Computed values

monoclinic BiRuS (P2_1/c, No. 14) was studied in r2SCAN, where its maximum polar-mode LO frequency ωLO equals 392 cm⁻¹.

Within PET-MAD-S 1.6 (machine-learned potential), monoclinic ZnPb2Sn3Te5Se (Cm, No. 8) is found to have a frequency of the lowest Γ-point optical mode (negative values denote imaginary frequencies) of 29.54 cm⁻¹.

Within r2SCAN, tetragonal Sc3C4 (P4/mnc, No. 128) (temperature: 300 K) is found to have a median MFP of heat-carrying phonons of 50 nm, a thermal-conductivity-weighted median phonon group velocity of 4.4 km/s and a thermal-conductivity-weighted median phonon lifetime of 10 ps.

Within r2SCAN+rVV10, hexagonal Cs2S (cesium sulfide) (P6_3/mmc, No. 194) is found to have a valence-band hole effective mass within the ab plane of 0.93 m0 and a c-axis hole effective mass of 4.2 m0.

Within r2SCAN+rVV10 with HSE06 band edges, a Li substitutional on Hg in monoclinic Mg2HgTe3 (Cc, No. 9) is found to have an acceptor ionization energy (0/-) of 0.08 eV and a (0/-) thermodynamic transition level below the conduction band edge of 2.00 eV.

Sr2Pt4CuAl3 (P-4m2) was studied in r2SCAN, where its EFG Vzz (Sr) equals 1.55 ×10²¹ V/m², its EFG asymmetry parameter η at the Sr site equals 0.82, its Sr quadrupolar coupling magnitude equals 11.4 MHz, its highest ν_NQR(Sr) equals 1.79 MHz, its EFG Vzz (Cu) equals 0.47 ×10²¹ V/m² and its EFG asymmetry parameter η at the Cu site equals 0.00.

Within HSE06, rhombohedral Ru2Sb3 (R-3c, No. 167) (in the unit cell of Fe2Sb3) is found to have a computed band-gap energy of 0.00 eV.

Within r2SCAN+rVV10, trigonal LaCeSbBr2 (P3m1, No. 156) is found to have a net magnetization of 0.083 T and a spin polarisation at the Fermi level of 39 %.